DFT results

Within PBEsol+DMFT, MnP-type PdSi (-2.4% isotropic strain within the (100) plane) is found to have a linear specific heat coefficient γ of 1.058 mJ/(mol K²).
BiNi (Cmcm) was studied in PBEsol+DMFT, where its linear specific heat coefficient γ equals 3.750 mJ/(mol K²).
Within PBEsol+DMFT, a (010)-oriented surface of CuCo3Nb2 (Ama2) (film thickness 4.1 Å) is found to have a linear specific heat coefficient γ of 66.54 mJ/(mol K²).
RuF2I2 (Cmmm) was studied in PBEsol+DMFT (remark: not the ground state), where its linear specific heat coefficient γ equals 17.790 mJ/(mol K²).
Within PBEsol+DMFT, RhCr (P4/mmm) is found to have a linear specific heat coefficient γ of 6.476 mJ/(mol K²).
Pt8Co3 (C2/m) (at the lattice parameters of Co3Ni8) was studied in PBEsol+DMFT, where its linear specific heat coefficient γ equals 56.87 mJ/(mol K²).
NiPt2Mg (C2/m) was studied in PBEsol+DMFT, where its linear specific heat coefficient γ equals 16.404 mJ/(mol K²).
Within PBEsol+DMFT, VTe3 (Cmcm) (at 0.5 GPa) is found to have a linear specific heat coefficient γ of 5.772 mJ/(mol K²).
Hf3Nb3N4O6 (Amm2) was studied in PBEsol+DMFT, where its linear specific heat coefficient γ equals 8.93 mJ/(mol K²).
W3Cr3Ge2 (R32) was studied in PBEsol+DMFT, where its linear specific heat coefficient γ equals 15.008 mJ/(mol K²).
Within PBEsol+DMFT, A15 Nb3Te is found to have a linear specific heat coefficient γ of 5.612 mJ/(mol K²).
Within PBEsol+DMFT, a (001)-oriented surface of Al12Co (Im-3) (film thickness 7.4 Å) is found to have a linear specific heat coefficient γ of 15.63 mJ/(mol K²).
Within PBEsol+DMFT, Ti2Ge (I4/mmm) is found to have a linear specific heat coefficient γ of 4.959 mJ/(mol K²).
Ni2PtSi4 (R-3m) was studied in PBEsol+DMFT, where its linear specific heat coefficient γ equals 4.494 mJ/(mol K²).
Co7Ti (P-6m2) (+0.75% isotropic strain within the (0001) plane) was studied in PBEsol+DMFT, where its linear specific heat coefficient γ equals 56.784 mJ/(mol K²).
Within PBEsol+DMFT, CuNi2Co (P4/mmm) is found to have a linear specific heat coefficient γ of 78.48 mJ/(mol K²).